Calculated properties

Compound  Symmetry  Case  Functional  Result
LaAsTe  Pnma  free carriers (electrons)  HSE06 with spin–orbit coupling  (S²σ/τ)_max at room temperature subject to abs(S) ≥ 100 μV/K 3.6 ×10¹⁰ W/(m K² s); (S²σ/τ)_max at T = 600 K subject to abs(S) ≥ 100 μV/K 16 ×10¹⁰ W/(m K² s)
Pb2SnO4  P42/mbc  -  r²SCAN  modulus of elasticity in shear 15 GPa; Young modulus 42 GPa
Sr3PdPt6B2  R-3m  -  r²SCAN  ρλ along the worst axis 44.9 ×10⁻¹⁶ Ω m²
CuB4O7 (copper tetraborate)  Cmcm  300 K  r²SCAN  lattice thermal conductivity (kL) 30 W m-1 K-1; lattice thermal conductivity κl in the absence of isotopic disorder 31 W m-1 K-1; κL at 100 nm grain size 14 W m-1 K-1; lattice thermal diffusivity (D_lat) 11 mm²/s; CV per unit volume 2.77 MJ/(m³ K); heat-capacity-weighted anharmonic linewidth (% of frequency) 0.56